Formula & Space group & Method & Unit cell volume [Å³] & Number of formula units Z \\
\hline
tetragonal Tl$_2$BaSnTe$_4$ (thallium barium tin telluride) & I-42m & r2SCAN+rVV10 & 561.8 & 2 \\